DFT results

## Mg2Sc2Ni (Fmmm)
HSE12s results
density of states within about 0.4 eV of the Fermi level: 0.449 states/eV per atom

## Tl₂TcF₆ (P-3m1, No. 164)
LDA results
remark: doubtful: the average over energy may be far from the value at the Fermi level itself, and can even change the other way
density of states within about 0.4 eV of the Fermi level: 0.918 states/eV per atom

## BaMg₂PtSi (I4mm, No. 107), neutral missing Pt atom, simulation box of 25 atoms
mBEEF results
remark: doubtful: the average over energy may be far from the value at the Fermi level itself, and can even change the other way
density of states within about 0.4 eV of the Fermi level: 0.394 states/eV per atom

## La₄AgS₇ (C2/m, No. 12), biaxially strained by +2.4% in the (010) plane, cell otherwise fixed
HSE06 results
remark: doubtful: a missing or small moment may come from starting with too little spin, or none
density of states within about 0.4 eV of the Fermi level: 0.037 states/eV per atom

## ordered Sb₀.₇₅As₀.₂₅Bi₃ (R3m, No. 160)
rMS-RPBEl results
remark: doubtful
density of states within about 0.4 eV of the Fermi level: 0.211 states/eV per atom

## La2GaAl2Ge (Amm2)
rMS-RPBEl results
density of states within about 0.4 eV of the Fermi level: 0.465 states/eV per atom

## ZrNbC (P-3m1, No. 164)
r²SCAN+rVV10 results
density of states within about 0.4 eV of the Fermi level: 0.647 states/eV per atom

## ordered Ta₀.₅Nb₀.₅Al₃ (Amm2, No. 38)
PBEsol results
density of states within about 0.4 eV of the Fermi level: 0.172 states/eV per atom
energy relative to the P4/mmm order: -0.151 meV/atom

## tavorite LiPVO₄F, Mo dopant on a vanadium site (site 1 of 2), 16.7% Mo substitution
PBEsol results
density of states within about 0.4 eV of the Fermi level: 0.361 states/eV per atom
spin polarisation near the Fermi level: 100 %
net spin moment of the cell: 13 μB

## TiTaNbAl₉ (Fmm2, No. 42)
LDA results
density of states within about 0.4 eV of the Fermi level: 0.273 states/eV per atom

## Sc₆Al₂O (Fm-3m, No. 225)
r2SCAN results
density of states within about 0.4 eV of the Fermi level: 0.952 states/eV per atom

## Y₄BiAsO₄ (Cmmm, No. 65)
LDA results
density of states within about 0.4 eV of the Fermi level: 0.140 states/eV per atom
highest zone-centre vibration of the computed cell: 639.4 cm⁻¹

## Ag₂PdSn (P-6m2, No. 187)
PBEsol results
density of states within about 0.4 eV of the Fermi level: 0.486 states/eV per atom

## Hf₂MoPd (Cmmm, No. 65)
LDA results
density of states within about 0.4 eV of the Fermi level: 0.691 states/eV per atom

## Ga₆Sb₃SeS₂ (C2/m, No. 12)
r2SCAN results
density of states within about 0.4 eV of the Fermi level: 0.348 states/eV per atom
highest zone-centre vibration of the computed cell: 182.7 cm⁻¹

## FeRh₂In (R-3m, No. 166)
LDA results
remark: not the ground state
density of states within about 0.4 eV of the Fermi level: 1.199 states/eV per atom
largest spin moment on one atom: 3.160 μB

## CoPt3 (Pm-3m), Ga substituting for Pt, 16.7% Ga
HSE06 results
density of states within about 0.4 eV of the Fermi level: 0.306 states/eV per atom
spin polarisation near the Fermi level: 1.05 %
net spin moment of the cell: 5.963 μB
largest spin moment on one atom: 2.546 μB

## Fe6ZnInN2 (Fm-3m), neutral In vacancy, 40-atom cell
HSE06 results
density of states within about 0.4 eV of the Fermi level: 0.285 states/eV per atom
spin polarisation near the Fermi level: -65.15 %
net spin moment of the cell: 58.81 μB
largest spin moment on one atom: 2.547 μB

## ZrNi₂Ge₃ (I4/mmm, No. 139)
BEEF-vdW results
density of states within about 0.4 eV of the Fermi level: 0.416 states/eV per atom

## ZrMnPt2 (Pmmm)
r2SCAN results
remark: not the ground state
density of states within about 0.4 eV of the Fermi level: 0.725 states/eV per atom
largest spin moment on one atom: 3.489 μB

## TiNbCN (I4₁md, No. 109), Mo dopant on a Nb site, 1 of 8 replaced
HSE06 results
density of states within about 0.4 eV of the Fermi level: 0.267 states/eV per atom

## Ni2Se3S (C2/m), -0.75% biaxial strain in the (010) plane
r²SCAN+D3(BJ) results
density of states within about 0.4 eV of the Fermi level: 0.445 states/eV per atom
energy relative to the unstrained cell: 0.919 meV/atom
mean in-plane stress, positive in tension: -1.023 GPa

## Ca₂PtAu₅Al₄ (Cmmm, No. 65)
HSE06 results
remark: doubtful
density of states within about 0.4 eV of the Fermi level: 0.344 states/eV per atom

## Pd6AuZn (P4/mmm)
MS-PBEl results
density of states within about 0.4 eV of the Fermi level: 0.921 states/eV per atom

## Ba₂MnO₄ (I4/mmm, No. 139), Rb dopant on a Ba site, 1 of 10 replaced
HSE12s results
remark: not the ground state
density of states within about 0.4 eV of the Fermi level: 0.106 states/eV per atom
spin polarisation near the Fermi level: -79.56 %
net spin moment of the cell: 16 μB
largest spin moment on one atom: 2.818 μB

## Ba₂CaScTi₂O₉ (P-3m1, No. 164)
mBEEF results
density of states within about 0.4 eV of the Fermi level: 0.498 states/eV per atom

## RuRh2Al3 (P4/mmm), neutral Ru-on-Al antisite (14-fold site), 24-atom cell
HSE06 results
remark: doubtful: a missing or small moment may come from starting with too little spin, or none
density of states within about 0.4 eV of the Fermi level: 0.244 states/eV per atom

## Sc₃Ru₂Fe (P4/mmm, No. 123)
r2SCAN results
density of states within about 0.4 eV of the Fermi level: 0.755 states/eV per atom
spin polarisation near the Fermi level: -43.65 %
largest spin moment on one atom: 2.466 μB

## PtSeTe (C2/m, No. 12), Sb dopant on a Te site, 1 of 12 replaced
HSE06 results
density of states within about 0.4 eV of the Fermi level: 0.229 states/eV per atom

## ordered AlAs₀.₅P₀.₅ (P-6m2, No. 187), periodic 1/1 multilayer
LDA results
density of states within about 0.4 eV of the Fermi level: 0.214 states/eV per atom
highest zone-centre vibration of the computed cell: 389.9 cm⁻¹

## Ba₄IrSe₆ (R-3c, No. 167)
LDA results
density of states within about 0.4 eV of the Fermi level: 0.659 states/eV per atom

## Ti₂ZnN MAX phase, Hg dopant on a Zn site, 12.5% Hg substitution
HSE06 results
density of states within about 0.4 eV of the Fermi level: 0.351 states/eV per atom